Computed values

r²SCAN predicts that a-Si0.9Hf0.1O2/4H-SiC (remark: a learned potential made the glass) has a dielectric layer mass density of 2.778 g/cm3 and a high-frequency dielectric constant of the insulator of 2.253.

r²SCAN gives a-La0.7Ti0.3O1.41N0.16/GaN (remark: a learned potential made the glass) a dielectric layer mass density of 5.405 g/cm3 and a high-frequency dielectric constant of the insulator of 4.403.

r²SCAN predicts that amorphous Er0.6Si0.4O1.7 on GaN (remark: a learned potential made the glass) has a dielectric layer mass density of 6.204 g/cm3 and a high-frequency dielectric constant of the insulator of 3.076.